Within hybrid DFT (HSE06), K1 S3 Ta1 (Cc) is found to have a cell volume V of 576.6 Å³ and a number of atoms in the cell of 20.
B1 Mg2 Pd4 Pt2 (I4/mmm) was studied in DFT (r2SCAN), where its cell volume V equals 262.3 Å³ and its number of formula units Z equals 2.
RbLiO2 (Pnma) was studied in DFT (r2SCAN), where its cell volume V equals 226.4 Å³ and its number of formula units Z equals 4.
Within DFT (r2SCAN), Dy1 Si1 Te3 (P$\bar{3}$1m) is found to have a cell volume V (Z = 2) of 335.4 Å³ and a volume per atom of 33.54 Å³.
Within optB86b-vdW, monoclinic CsH$_2$PO$_4$ (P2$_1$/m) is found to have a cell volume V of 228.0 Å³, a number of formula units Z of 2 and a volume per atom of 14.25 Å³.
Within DFT (LDA), Co3 Th7 (P6$_3$mc) is found to have a cell volume V of 471.0 Å³, a number of atoms in the cell of 20 and a volume per atom of 23.55 Å³.
Within DFT-PBEsol, Sn3Pb3Si4Ge2 (Cm) is found to have a cell volume V (24 atoms) of 685.7 Å³ and a volume per atom of 28.57 Å³.
Co2 O5 P1 (C2/c) was studied in PBE0, where its cell volume V (32 atoms) equals 345.6 Å³.
Within DFT-PBE, Rb2BiSbAl2O7 (P3m1) is found to have a cell volume V of 250.5 Å³, a number of atoms in the cell of 13 and a volume per atom of 19.27 Å³.
As1 B1 O3 (P1) was studied in DFT (r2SCAN), where its cell volume V (Z = 3) equals 349.2 Å³.
Pb3 Se1 Te2 (Immm) was studied in r2SCAN+rVV10+SOC, where its cell volume V equals 386.6 Å³, its number of atoms in the cell equals 12 and its volume per atom equals 32.22 Å³.
Ga2 In1 N6 Sc3 (Cm) was studied in AM05, where its cell volume V (24 atoms) equals 264.3 Å³.
spinel MnFe$_2$O$_4$ (Fd$\bar{3}$m) was studied in DFT (r2SCAN), where its cell volume V equals 604.4 Å³ and its number of formula units Z equals 8.
Within DFT (r2SCAN), Bi2 Pd1 Pt1 (P$\bar{3}$m1) is found to have a cell volume V (Z = 1) of 91.32 Å³.
As1 Cu1 Ge1 Te1 (R3m) was studied in r2SCAN+rVV10, where its cell volume V (hexagonal axes, 12 atoms) equals 290.5 Å³.
C3 Cl2 Nb2 Ti2 (R3m) was studied in vdW-DF3-opt2, where its cell volume V (hexagonal axes) equals 362.9 Å³ and its number of atoms in the cell equals 27.